Computed values

At the DFT-r2SCAN level, rhombohedral NaAsCO (#160) (remark: doubtful) shows a unit cell volume (hexagonal axes) of 348.4 Å³ and a number of formula units Z of 3.

At the DFT-PBEsol level, Zr2WCr2Mo (C2/m) shows a unit cell volume (12 atoms) of 195.5 Å³.

According to DFT-r2SCAN, monoclinic Cu2Mg3(PO4)3 (#15) has a unit cell volume of 868.8 Å³ and a number of atoms in the cell of 80.

At the DFT-PBEsol level, alpha-PbO2-type SnO2 (#60) (remark: doubtful) shows a unit cell volume (Z = 4) of 143.2 Å³.